First-principles data

1. SrCu3Ag2 [#44]: r2SCAN+SOC volume of the conventional unit cell (12 atoms) 217.9 Å³, volume per atom 18.16 Å³